Computed values

1. CrIr₂Co in Pmmn: PET-OMat-S (machine-learned potential) unit cell volume (Z = 2) 101.5 Å³
2. CdSiN₂ in I4̄2d: DFT (r2SCAN) unit cell volume (Z = 4) 189.1 Å³, volume per atom 11.82 Å³
3. C11b HfPd₂: r2SCAN+D3(BJ)-ATM unit cell volume 100.2 Å³, number of formula units Z 2
4. Cd2SnO4 in Pbam: MACE-MPA-0 (machine-learned potential) volume of the conventional unit cell (14 atoms) 184.8 Å³
5. ordered Ti₀.₅Hf₀.₅O₂ in Cmmm: PBE+U unit cell volume (12 atoms) 142.0 Å³, volume per atom 11.84 Å³
6. ScAg in Cmcm: optB88-vdW cell volume V 162.9 Å³, number of atoms in the cell 8
7. Fr(NH3)NH2 in Pnma: DFT (r2SCAN) unit cell volume (Z = 4) 401.0 Å³
8. Al₂TeSe in R3m: r2SCAN+D3(BJ) conventional cell volume (hexagonal axes) 335.9 Å³, number of formula units Z 3
9. MgP₂O₆ in C2/c: DFT (r2SCAN) cell volume 846.7 Å³, number of atoms in the cell 72
10. Co₃Rh₅Zn₄B₄ in P1: PET-OMat-S (machine-learned potential) unit cell volume (16 atoms) 184.1 Å³
11. Zr₄AlPb in P6̄m2: SevenNet-0 (machine-learned potential) volume of the conventional unit cell 133.0 Å³, number of atoms in the cell 6
12. LiSc4AlS8 in F-43m: DFT (r2SCAN) unit-cell volume (Z = 4) 1160 Å³